Computed values

The (102) surface plane of tetragonal ordered Mg0.25Zn0.75Te (space group I-42m) was studied in the study of adsorption in HSE06+D4 (starting from r2SCAN+rVV10's structures), where its E_ads(O) from HSE06+D4 equals 1.51 eV, its E_ads(S) from HSE06+D4 equals 0.22 eV and its HSE06-D4 adsorption energy of O relative to that of S equals 1.299 eV.